First-principles data

LiYH4 (space group I41/a) by DFT-r2SCAN -> unit-cell volume 261.8 Å³, number of atoms in the cell 24, volume per atom 10.91 Å³
AlAs by DFT-PBE -> unit-cell volume 188.9 Å³, number of formula units Z 4
ZrFe4Si3 (space group P4/mmm) by DFT-r2SCAN -> unit-cell volume 91.98 Å³, number of atoms in the cell 8, volume per atom 11.50 Å³
AgAlTeS (space group Cc) by r2SCAN+rVV10 -> unit-cell volume (16 atoms) 403.5 Å³
CrS2 (space group Fmm2) by rev-vdW-DF2 -> unit-cell volume (Z = 4) 194.5 Å³
GaMgBa (space group Pnma) by DFT-r2SCAN -> unit-cell volume 357.6 Å³, number of formula units Z 4
InAlCl4 (space group Pnna) by r2SCAN+rVV10 -> unit-cell volume 680.4 Å³, number of atoms in the cell 24
Ca2MgRuO6 (space group P21/c) by DFT-r2SCAN -> unit-cell volume (20 atoms) 226.8 Å³